Computed values

monoclinic KLiMnCO₇P [P2₁, #4] by r²SCAN+U => ΔHf -2.21 eV per atom
tetragonal Cu₂V₃ [I4/mmm, #139] by HSEsol => electronic DOS in a window of about ±0.2 eV centered on the Fermi energy 0.511 states/eV per atom
triclinic In₂YCsI₄Br₂ [P1, #1], under uniaxial strain of +2% in the [001] direction by r²SCAN => lowest q = 0 optical phonon frequency ν_opt (minus sign if imaginary) 24.76 cm⁻¹, directionally averaged long-wavelength refractive index 1.962
rhombohedral Sb(0001) on cubic CdSe(111)A by r²SCAN+rVV10 (remark: this method failed a lab check: work of separation) => interfacial work of separation 0.430 J m-2
BaPdAl3 [I4mm] by r²SCAN => resistivity × MFP, worst axis 20.3 ×10⁻¹⁶ Ω m²
monoclinic Ga₂NiCl₈ [C2/c, #15], temperature: 300 K by r²SCAN+U+rVV10 => median mean free path Λ of thermal energy carriers 11 nm, v_median of heat-carrying phonons 1.7 km/s, median lifetime of the phonons responsible for heat conduction 6.1 ps
BaGa2O4 [Cc], holes by HSE06 with spin–orbit coupling (remark: The holes are so heavy that they may hop rather than move in bands, which the calculation assumes) => 900 K Seebeck coefficient when doped to 1e+18 carriers per cubic centimeter 851 μV K⁻¹, 900 K Seebeck coefficient when doped to 1e+19 carriers per cubic centimeter 653 μV K⁻¹, 900 K Seebeck coefficient when doped to 1e+20 carriers per cubic centimeter 454 μV K⁻¹, 900 K Seebeck coefficient when doped to 1e+21 carriers per cubic centimeter 257 μV K⁻¹
tetragonal AlIn₂ZnBa [I-4m2, #119] by r²SCAN => density of states at the Fermi energy 0.36 per eV per atom